AGSe (AgGaSe2) (R-3m)
functional: PET-OMat-S (machine-learned potential)
unit cell volume (hexagonal axes): 299.8 Å³
number of atoms in the cell: 12
volume per atom: 24.98 Å³

Br4CuNa3 (P-43m)
functional: r²SCAN
unit-cell volume (8 atoms): 249.9 Å³